Simulation summary

HSE06 predicts that Co$_{2}$NiCu (P3m1) (remark: another spin order may be lower) has a magnetic moment per formula unit of 4.31 μB. r²SCAN gives B33 ZrCu a magnetic moment per formula unit of 0.00 μB. r²SCAN gives K2TeI6 (I4/m) a magnetic moment per formula unit of 0.00 μB. r²SCAN gives AsP (P3m1) a magnetic moment per formula unit of 0.00 μB. r²SCAN predicts that Ti$_{3}$FeB$_{5}$ (Cmcm) (remark: the magnetic order is undecided) has a magnetic moment per formula unit of 0.00 μB. r²SCAN predicts that BaRuFeSe$_{6}$ (P312) (remark: doubtful: it relaxed to a cell whose proportions differ from the given one's by over 8%; another spin order may be lower) has a magnetic moment per formula unit of 2.33 μB. PBE gives Cs$_{4}$PbMnTe$_{4}$ (I-4) a magnetic moment per formula unit of 0.00 μB. r²SCAN+U gives Sr$_{2}$Pb$_{2}$YCu$_{3}$O$_{8}$ (Pmna) a magnetic moment per formula unit of 0.00 μB. r²SCAN+rVV10 gives Fe2PdS4 (R-3m) (remark: the magnetic order is undecided) a magnetic moment per formula unit of 3.87 μB. r²SCAN gives LaMg$_{5}$Ga$_{2}$ (Immm) a magnetic moment per formula unit of 0.00 μB. r²SCAN+rVV10 gives CsDyMgTe$_{3}$ (Cmcm) (remark: 4f moments left out) a magnetic moment per formula unit of 0.00 μB. r²SCAN predicts that HfTi$_{3}$O$_{8}$ (C222) has a magnetic moment per formula unit of 0.00 μB. r²SCAN gives LiEuTi$_{2}$O$_{6}$ (R3) a magnetic moment per formula unit of 6.0 μB. r²SCAN+rVV10 gives Ti$_{2}$TaMoSe$_{8}$ (Cm) (remark: another spin order may be lower) a magnetic moment per formula unit of 1.04 μB. r²SCAN predicts that Cr$_{3}$SnO$_{8}$ (P2) (remark: another spin order may be lower) has a magnetic moment per formula unit of 6.0 μB. r²SCAN+U gives Na$_{4}$CrO$_{5}$ (P1) a magnetic moment per formula unit of 0.00 μB. PBE0 predicts that Ca$_{16}$HfSi$_{7}$O$_{32}$ (Pm) has a magnetic moment per formula unit of 0.00 μB. r²SCAN predicts that EuPtAl$_{2}$Ge (I4mm) has a magnetic moment per formula unit of 0.00 μB. r²SCAN gives GdYFe$_{2}$O$_{6}$ (Pmc2$_{1}$) (remark: the magnetic order is undecided) a magnetic moment per formula unit of 0.00 μB. PBE gives ScZrBi (Pmmn) a magnetic moment per formula unit of 0.00 μB. PBEsol gives Ba$_{2}$HfMnO$_{6}$ (Fm-3m) (remark: not the ground state) a magnetic moment per formula unit of 3.0 μB. r²SCAN+U predicts that W$_{3}$O$_{8}$ (P2$_{1}$) has a magnetic moment per formula unit of 0.00 μB. r²SCAN+U gives SrMn(CO$_{3}$)$_{2}$ (P6$_{3}$/mmc) a magnetic moment per formula unit of 0.00 μB. r²SCAN predicts that HfNi$_{3}$Au$_{2}$ (R3m) has a magnetic moment per formula unit of 0.00 μB. r²SCAN predicts that AlW4Se8 (F-43m) has a magnetic moment per formula unit of 1.00 μB. HSE06 predicts that ZnGe$_{2}$O$_{5}$ (Pmma) has a magnetic moment per formula unit of 0.00 μB. r²SCAN predicts that PtIn (C2/m) has a magnetic moment per formula unit of 0.00 μB. r²SCAN predicts that molybdenum digermanide (P6$_{2}$22) has a magnetic moment per formula unit of 0.00 μB. r²SCAN predicts that Mn2As3O10 (P21/m) (remark: another spin order may be lower) has a magnetic moment per formula unit of 9.0 μB. HSE06 predicts that GaAlAsP (R3m) has a magnetic moment per formula unit of 0.00 μB. PBEsol gives GdPdZn$_{2}$Al (Imm2) (remark: another spin order may be lower) a magnetic moment per formula unit of 7.12 μB. PBEsol predicts that MnNi$_{5}$ (Cmmm) has a magnetic moment per formula unit of 5.95 μB.